orthorhombic HfAgBS4 (Cmcm) by r²SCAN => unit cell volume (Z = 4) 518.8 Å³, volume per atom 18.53 Å³
Sr5CaAg4Li2 (C2/m) by PBEsol => unit cell volume 703.2 Å³, number of atoms in the cell 24
triclinic C20H36I2N4NiO2 (P-1) by r²SCAN+rVV10 => unit cell volume 603.8 Å³, number of atoms in the cell 65
Be2PdO4 (Cmmm) by LDA => unit cell volume (Z = 2) 113.9 Å³
MoPt2-type Pt2V by PBEsol => unit cell volume 84.79 Å³, number of atoms in the cell 6
PdCoTe2Se2 (P2/m) by PBEsol => unit cell volume (6 atoms) 123.5 Å³, volume per atom 20.59 Å³
WMoC (Pca21) by PBEsol => unit cell volume 147.1 Å³, number of formula units Z 4, volume per atom 12.26 Å³
orthorhombic Sn4Pt (Ccce) by PET-MAD-S 1.6 (machine-learned potential) => unit cell volume (Z = 4) 480.8 Å³